## BAs(110)/CuInSe$_{2}$(110) heterointerface
r²SCAN+rVV10 with HSE06 band edges results
valence band offset E$_{v}$(BAs) − E$_{v}$(CuInSe$_{2}$): 0.51 eV
conduction band offset E$_{c}$(BAs) − E$_{c}$(CuInSe$_{2}$): 1.52 eV